Simulation summary

With a dielectric-dependent hybrid + spin-orbit coupling, we obtain for YLuO3/Sr0.5Pb0.5Zr0.5Ge0.5O3 on YLuO3(001) a theoretical energy gap of YLuO$_{3}$ of 6.357 eV and a theoretical energy gap of Sr$_{0.5}$Pb$_{0.5}$Zr$_{0.5}$Ge$_{0.5}$O$_{3}$ of 4.603 eV.
With HSE06 + spin-orbit coupling, we obtain for an InAlN (In fraction 0.25)/InGaN (In fraction 0.375) heterostructure on ZnO(0001) a theoretical energy gap of In$_{0.25}$Al$_{0.75}$N of 3.556 eV and a theoretical energy gap of In$_{0.375}$Ga$_{0.625}$N of 1.871 eV.